{"formula": "hexagonal LiMg6B2", "sg": "#187", "case": "pair: Li Mg", "xc": "a learned potential", "energy cost of the most favorable two-atom site exchange from a machine learning interatomic potential, in cells relaxed by that potential and not by DFT [eV]": -0.22, "E(lowest other ordering) − E(crystal) from an ML potential (ML-relaxed cells without DFT relaxation, smallest cells only unless clearly negative in another) [meV atom⁻¹]": -7}
{"formula": "trigonal MgZr2H6", "sg": "#164", "case": "pair: Mg Zr", "xc": "a learned potential", "energy cost of the most favorable two-atom site exchange from a machine learning interatomic potential, in cells relaxed by that potential and not by DFT [eV]": 1.06, "E(lowest other ordering) − E(crystal) from an ML potential (ML-relaxed cells without DFT relaxation, smallest cells only unless clearly negative in another) [meV atom⁻¹]": 10}